Computed values

DFT (r2SCAN) predicts that ScTa$_{2}$C$_{3}$ [Immm, #71] has an imaginary part of the interband dielectric function averaged over 800–2500 nm of 12.7, a mean absorption cross section per unit volume of a small sphere in water at wavelengths from 700 to 1350 nm of 12.0 μm² per μm³ and a mean absorption cross section per unit volume of a small sphere in water at wavelengths from 400 to 700 nm of 12.3 μm² per μm³.